Calculated properties

Task: estimate the r2SCAN result for K2BeSnF6 (#1).
Answer: electron effective mass 1.70 mₑ

Task: estimate the r2SCAN with HSE06 band edges result for an O vacancy (V_O) in rhombohedral LaGaO3.
Answer: (2+/+) double donor level above the valence band 3.38 eV, (2+/+) double donor level below the conduction band 2.09 eV, (+/0) donor level above the valence band 3.44 eV, donor ionization energy (+/0) 2.03 eV, (0/2−) transition level above the valence band 5.01 eV and (0/2−) transition level below the conduction band 0.46 eV